## t-hafnium(IV) oxide
HSE06 hybrid DFT results
volume of the unit cell: 66.30 Å³
number of atoms in the cell: 6